First-principles data

[r2SCAN+rVV10] Tb(SeO3)I (Pnma): formation energy from the elements = -2.03 eV per atom
[r2SCAN+rVV10] Li2Hf(BO3)2 (P-3): formation energy from the elements = -2.85 eV per atom
[r2SCAN+rVV10] Fr4BiBr (C2/c): formation energy from the elements = -0.93 eV per atom
[r2SCAN] GeRu2O6 (P-421m): formation energy from the elements = -1.40 eV per atom
[r2SCAN+U+rVV10] BaCu2MnBr8 (C2/m): formation energy from the elements = -1.06 eV per atom
[r2SCAN] Cu3Bi (Pm-3m): formation energy from the elements = 0.30 eV per atom
[r2SCAN+rVV10] ZrP2S6 (R3): formation energy from the elements = -0.78 eV per atom
[r2SCAN+rVV10] intermetallic Sr3PtBi3 (C2/m): formation energy from the elements = -0.88 eV per atom
[BEEF-vdW] Au2NiSn (R3m): formation energy from the elements = 0.03 eV per atom
[PBEsol] Cu2AuGaSe4 (copper gold gallium selenide) (I-42m): formation energy from the elements = -0.22 eV per atom
[HSE06] Sn2F3Br (Cmcm) (remark: doubtful: it includes the strain energy of another functional's geometry): formation energy from the elements = -1.93 eV per atom
[r2SCAN] intermetallic TiTaMo (P3m1): formation energy from the elements = -0.09 eV per atom
[r2SCAN] Fe4CoAl2 (R-3m): formation energy from the elements = -0.20 eV per atom
[r2SCAN] intermetallic Ag5GaSn (C2/c): formation energy from the elements = 0.03 eV per atom
[r2SCAN] SrMgAuGe2 (strontium magnesium gold germanide) (I-4m2): formation energy from the elements = -0.59 eV per atom
[r2SCAN] Ga8Ge (gallium germanide) (Fmmm): formation energy from the elements = 0.14 eV per atom
[r2SCAN+U] Mn2IrO6 (manganese iridium oxide) (Pnnm): formation energy from the elements = -1.50 eV per atom
[r2SCAN+U] CoHf2O5 (cobalt hafnium oxide) (Cmc21): formation energy from the elements = -3.17 eV per atom
[r2SCAN] hcp Au (P63/mmc): formation energy from the elements = 0.01 eV per atom
[mBEEF] Ti2ZnN (R-3m) (remark: doubtful: it includes the strain energy of another functional's geometry): formation energy from the elements = -1.08 eV per atom
[r2SCAN] MoO3 (P63): formation energy from the elements = -2.02 eV per atom; vs observed: MoO3 (orthorhombic MoO3 type, Pnma): formation enthalpy = -180.3 kcal/mol (298 K)
[SevenNet-0 (machine-learned potential)] Ba5Bi2OSe (P4/mmm): formation energy from the elements = -1.58 eV per atom
[r2SCAN+rVV10] Ca3SbN (Pm-3m): formation energy from the elements = -1.33 eV per atom
[r2SCAN] GaHf2O4 (gallium hafnium oxide) (P1): formation energy from the elements = -3.17 eV per atom
[PBEsol] Nb2IrAl3 (P63/mmc): formation energy from the elements = -0.60 eV per atom
[PET-OMat-S (machine-learned potential)] ordered Cs2.5Li0.5Sb0.5As0.5 (R3m): formation energy from the elements = -0.38 eV per atom
[r2SCAN+rVV10] K3InU3S8 (R-3m): formation energy from the elements = -1.60 eV per atom
[r2SCAN] intermetallic LiCu2Al (P4/mmm): formation energy from the elements = -0.19 eV per atom
[PBEsol] NaYS2 (sodium yttrium sulfide) (R-3m): formation energy from the elements = -1.89 eV per atom
[MACE-MPA-0 (machine-learned potential)] Cs3OsS4 (cesium osmium sulfide) (I4/mmm) (remark: doubtful: it relaxed to a cell whose proportions differ from the given one's by over 8%): formation energy from the elements = -0.55 eV per atom
[r2SCAN+rVV10] C12H14Cl2N4Pd2 (P21/c): formation energy from the elements = -0.10 eV per atom
[LAK] intermetallic W2Co3Cu2Ni (C2) (remark: doubtful: it includes the strain energy of another functional's geometry): formation energy from the elements = 0.41 eV per atom